First-principles data

Q: What does r2SCAN give for CaLaAgSi3 (Fmmm)?
A: The colour CIELAB (L*) is 72, the colour CIELAB (a*) is -5, the colour CIELAB (b*) is -2 and the colour CIELAB (C*) is 5.

Q: What does r2SCAN give for Hf$_3$OZn (Cmcm)?
A: The density is 12.67 g/cm³, the mean distance to the nearest neighbour is 2.358 Å, the lattice constant a is 3.351 Å, the lattice constant b is 11.06 Å, the lattice constant c is 8.726 Å and the mean distance from the Zn site to its 6 nearest neighbours is 2.768 Å.

Q: What does r2SCAN give for CoIr$_6$Pt (C2/m)?
A: The elastic constant (C46) is 8.7 GPa.

Q: What does r2SCAN give for Ba$_2$Sr (I4/mmm)?
A: The reflectance (450 nm) is 50 %, the reflectance (550 nm) is 52 %, the reflectance (633 nm) is 58 % and the reflectance (650 nm) is 57 %.

Q: What does r2SCAN give for CoFe$_2$Pt$_3$ (Cmmm) (5 GPa)?
A: The density of states within about 0.4 eV of the Fermi level is 0.633 states/eV per atom, the spin polarisation near the Fermi level is -52.83 % and the largest spin moment on one atom is 3.295 μB.

Task: estimate the r2SCAN with HSE06 band edges result for a thorium antisite on the calcium site (ThCa) in Ca$_2$O$_{20}$Si$_8$Th (I422) (remark: further charges may be stable).
Answer: zero phonon line (hole capture at charge +1) 5.37 eV, mean phonon energy (hole capture at charge +1) 73 meV, emission peak if radiative (hole capture at charge +1) 4.20 eV and emission width at 300 K (hole capture at charge +1) 0.73 eV

Q: What does HSE06 give for AmCl$_6$Cs (R$\bar{3}$m)?
A: The theoretical least direct gap is 1.50 eV.

Q: What does HSE06+SOC give for electrons in C18H15AgN4O4 (P-1) (remark: The electrons are so heavy that they may hop rather than move in bands, which the calculation assumes)?
A: The Seebeck coefficient at 600 K (doping 1e+18 per cm³) is -760 μV/K, the Seebeck coefficient at 600 K (doping 1e+19 per cm³) is -562 μV/K, the Seebeck coefficient at 600 K (doping 1e+20 per cm³) is -363 μV/K and the Seebeck coefficient at 600 K (doping 1e+21 per cm³) is -155 μV/K.